Computed values

Measurements on Na2ZnSn2S6 (Fdd2) find a band gap of 2.71 eV (orthorhombic). Within r2SCAN+D3, sodium zinc tin sulfide (Na2ZnSn2S6) in Fdd2, No. 43 is found to have a theoretical band gap Eg of 2.2 eV.
As measured, unstrained CuInS2 (chalcopyrite, I-42d) has a band gap of 1.5 eV (298 K). Within DFT-PBEsol, CuAu-ordered CuInS2 (+1% biaxial strain parallel to (001), zero out-of-plane strain) is found to have a theoretical band gap Eg of 0.0 eV.
In6NP2As3 in P3m1, No. 156 (-2% equibiaxial strain in (0001)) was studied in DFT-HSE06, where its theoretical band gap Eg equals 0.0 eV.
Within DFT-HSE06, rubidium plutonium zirconium telluride (Rb2Pu2ZrTe6) in C2/m, No. 12 is found to have a theoretical band gap Eg of 1.3 eV.
hexagonal BaBr2 (uniaxial ε_[1-100] = +3%, ε⊥ = 0) was studied in PBE0, where its theoretical band gap Eg equals 5.6 eV.
Cu2ZnSnS2TeSe in Cm, No. 8 was studied in r2SCAN+rVV10 (remark: doubtful: the gap is so narrow that the bands may be crossed or inverted), where its theoretical band gap Eg equals 0.1 eV.
Within r2SCAN+rVV10, Cs2Rb2OI2 in I4/mmm, No. 139 is found to have a theoretical band gap Eg of 1.6 eV.
In experiments on Sm2Mn3Sb4S12 (C2/m), the optical gap is 1.5 eV. Within DFT-HSE06, Sm2Mn3Sb4S12 in P-1 (remark: 4f levels left out) is found to have a theoretical band gap Eg of 1.7 eV.